DFT results

With DFT-HSE06, we obtain for tetragonal Sc3CuAs2Te2 (P-4m2, no. 115) a density of 4.247 g/cm³, a mean distance to the nearest neighbour of 2.638 Å, a lattice constant a of 4.401 Å, a lattice constant c of 12.18 Å and a mean distance from the Sc site to its 4 nearest neighbours of 2.694 Å.
With DFT-r2SCAN, we obtain for CaHg2F6 (P-31m) a density of 6.46 g/cm³, an energy above competing phases of 83 meV/atom and a cohesive energy of 3.33 eV/atom.
With r2SCAN+rVV10, we obtain for amorphous SiO2-Y2O3 (molar ratio 85.1:14.9) (remark: a learned potential made the glass) a density of 3.004 g/cm³, a Young's modulus of 72.2 GPa, a mean coordination of the cations of 4.52, a mean bond length of 1.852 Å and a formation energy of -3.17 eV/atom.
Calculations on orthorhombic ZrScAsTe3 (Pmmm, no. 47) with DFT-r2SCAN yield a density of 6.37 g/cm³, an energy above competing phases of 69 meV/atom, a cohesive energy of 4.29 eV/atom and a states at Fermi level of 0.25 per eV per atom.
With DFT-r2SCAN, we obtain for cubic GaBe2Ta3C (Fd-3m, no. 227) a density of 11.64 g/cm³, an energy above competing phases of 51 meV/atom, a cohesive energy of 6.41 eV/atom and a states at Fermi level of 0.31 per eV per atom.
With r2SCAN+rVV10, we obtain for monoclinic Fe7Hf2 (C2/m, no. 12) a density of 10.21 g/cm³, an energy above competing phases of 32 meV/atom, a cohesive energy of 5.48 eV/atom and a states at Fermi level of 0.54 per eV per atom.
With r2SCAN+rVV10, we obtain for tetragonal Bi4AuPd3Sr2 (P-4m2, no. 115) a density of 9.88 g/cm³.
Calculations on amorphous Te53As39Ge8 with r2SCAN+rVV10 (remark: a learned potential made the glass) yield a density of 5.32 g/cm³.
Calculations on orthorhombic CuNdSrS3 (Pnma, no. 62) with r2SCAN+rVV10 yield a density of 4.79 g/cm³ and an energy above competing phases of -16 meV/atom.
Calculations on amorphous Zr89Ta11 oxide with r2SCAN+rVV10 (remark: a learned potential made the glass) yield a density of 5.89 g/cm³.
With r2SCAN+U, we obtain for triclinic Cr2SnV3P6O24 (P1, no. 1) a density of 3.57 g/cm³.
Calculations on orthorhombic Pt8Ca2Si (Amm2, no. 38) with DFT-r2SCAN yield a density of 13.88 g/cm³, an energy above competing phases of 31 meV/atom, a cohesive energy of 5.70 eV/atom and a states at Fermi level of 0.43 per eV per atom.
Calculations on orthorhombic ScGdO3 with DFT-r2SCAN yield a density of 6.64 g/cm³ and a cohesive energy of 7.11 eV/atom. Measurements on it find a density of 6.638 g/cm³ (perovskite, from unit-cell volume).
Calculations on half-Heusler CuMgSb (F-43m, no. 216) ((001) in-plane biaxial strain of +3%) with DFT-r2SCAN yield a density of 5.688 g/cm³, a mean distance to the nearest neighbour of 2.710 Å, a shortest distance from Sb to its first shell of neighbours of 2.710 Å, a longest distance from Sb to its first shell of neighbours of 2.710 Å and a strain normal to the (001) plane of -2.549 %.
With DFT-r2SCAN, we obtain for hexagonal Pd4NiCa (P-6m2, no. 187) a density of 8.39 g/cm³, an energy above competing phases of 99 meV/atom, a cohesive energy of 4.14 eV/atom and a states at Fermi level of 0.54 per eV per atom.
With r2SCAN+U, we obtain for cubic Mn3B7O13Cl a density of 3.50 g/cm³. In experiments on Mn3B7O13Cl (chambersite, orthorhombic, Pca21), the density is 3.49 g/cm³.
With r2SCAN+rVV10, we obtain for cubic Pt3La3Sb4 (I-43d, no. 220) a density of 9.88 g/cm³.
Calculations on cubic ReLiO4 (I-43m, no. 217) with DFT-r2SCAN yield a density of 2.34 g/cm³, an energy above competing phases of 28 meV/atom and a cohesive energy of 5.38 eV/atom. Measurements on ReLiO4 (phase not stated) find a density of 4.61 g/cm³.
Calculations on amorphous Ti63W23B14 with DFT-r2SCAN (remark: a learned potential made the glass; some cells are partly ordered) yield a density of 8.02 g/cm³.
Calculations on AgCd2GaSe4 (I-42m) with r2SCAN+rVV10 yield a density of 5.65 g/cm³, an energy above competing phases of 2 meV/atom and a cohesive energy of 3.08 eV/atom. Measurements on AgCd2GaSe4 (orthorhombic wurtzite superstructure) find a density of 5.763 g/cm³ (calculated from lattice parameters).
With DFT-PBEsol, we obtain for Ge2SnPbC2 (Pmm2) (2 + 2 superlattice) (remark: doubtful: the cells may differ in a second way, such as a distortion that only some of them made, so their differences needn't come from the stated change) a density of 7.032 g/cm³, a mean distance to the nearest neighbour of 2.084 Å, a lattice constant a of 3.391 Å, a lattice constant b of 3.416 Å, a lattice constant c of 20.19 Å and a mean distance from Sn to its 2 nearest neighbours of 2.159 Å.
Calculations on orthorhombic Co2TiScSi2 (Pmn21, no. 31) with DFT-r2SCAN yield a density of 5.36 g/cm³, an energy above competing phases of 20 meV/atom, a cohesive energy of 5.34 eV/atom and a states at Fermi level of 0.28 per eV per atom.
Calculations on orthorhombic VGa2CuN4 (Pmn21, no. 31) with DFT-r2SCAN yield a density of 5.73 g/cm³, an energy above competing phases of 152 meV/atom and a cohesive energy of 4.69 eV/atom.
Calculations on amorphous S54Ge31As15 with r2SCAN+rVV10 (remark: a learned potential made the glass) yield a density of 3.271 g/cm³, a Young's modulus of 25.5 GPa, a mean coordination of 2.75, a mean bond length of 2.296 Å and a formation energy of -0.203 eV/atom.